Simulation summary

We ran DFT-PBEsol on CsSmHgTe3 (space group Cmcm) and found that its energy to promote an f electron to empty band states (Hubbard-I limit) is 6.9 eV.